Computed values

Experiment gives Kr (solid, Fm-3m) a band gap of 11.62 eV (4.2 K, exciton absorption series limit). With GW (G₀W₀@PBEsol), we obtain for krypton (Kr) in Im-3m, no. 229 a calculated band gap of 11.50 eV.